Calculated properties

compound; symmetry; case; theory; remark; result
In3Ni2; P-3m1; sodium substituting for indium (11-fold site), 1 out of 27; SevenNet-l3i5 (machine-learned potential); -; substitution energy 0.6 eV
IrNiCa2N2; P42/mnm; -; r2SCAN; -; "width of hyperbolic range 0.22 eV; mean interband ε2 from 800 to 2500 nm 15"
Al3Ga5Ca2; P-4m2; -; r2SCAN; -; "field gradient Vzz (Ca) 0.82 ×10²¹ V/m²; field gradient's asymmetry (Ca) 0.32; quadrupole coupling size (Ca) 0.809 MHz; highest NQR line (Ca) 0.172 MHz"
ZrMoSe3Te; P3m1; +3% shear strain between [1-100] and [0001]; HSE06; -; calculated band gap 0.0 eV
UTlLiBr6; P-31c; -; r²SCAN+U; -; "field gradient Vzz (Li) -0.007 ×10²¹ V/m²; field gradient's asymmetry (Li) 0.00; quadrupole coupling size (Li) 0.0070 MHz; highest NQR line (Li) 0.0035 MHz; field gradient Vzz (Tl) -2.67 ×10²¹ V/m²; field gradient's asymmetry (Tl) 0.00"
InAlGe2; P4/mmm; -; WC; doubtful; "density of states within about 0.2 eV of the Fermi level 0.394 states/eV per atom; mean Fermi velocity 10.35 10⁵ m/s"
YCoGa; C2/m; -; r2SCAN; -; "plasma frequency 2.02 eV; rms Fermi velocity 2.17 ×10⁵ m/s; resistivity times mean free path 28.8 ×10⁻¹⁶ Ω m²; lowest plasma frequency 1.66 eV; highest plasma frequency 2.32 eV; resistivity times mean free path along best axis 22.0 ×10⁻¹⁶ Ω m²"
MnPd4; I4/m; (001) surface, 5.9 Å film; PBEsol; not the ground state; surface energy 1.9 J/m²
YPdAuZn; R3m; -; r2SCAN; -; states at the Fermi level 0.50 per eV per atom
Hf19C16As4; P-3m1; -; r²SCAN+rVV10; -; "density 12.15 g/cm³; energy above competing phases 39 meV/atom; cohesive energy 7.81 eV/atom; states at Fermi level 0.20 per eV per atom"
amorphous Hf-Zr-O-N (cation ratio Hf:Zr = 91:9, N/(N+O) = 0.35); -; -; r2SCAN; a learned potential made the glass; static dielectric constant 23.436
Ni7Fe5; C2/m; -; r2SCAN; -; formation energy -0.1 eV per atom
CoBi3O7; Ama2; -; r²SCAN+U; -; "rms displacement along one axis at 0 K (Bi) 0.030 Å; rms displacement along one axis at 0 K (Co) 0.035 Å; rms displacement along one axis at 0 K (O) 0.058 Å"
Al2Ga12Mg5; C2/m; -; r2SCAN; -; formation energy 0.0 eV per atom
HoTlTe4; P4/nbm; -; HSE06; 4f levels left out; calculated band gap 0.5 eV
CdLa2BaO5; I4/mcm; -; r2SCAN; -; "energy above hull 52 meV/atom; cohesive energy 5.70 eV/atom; density 6.83 g/cm³"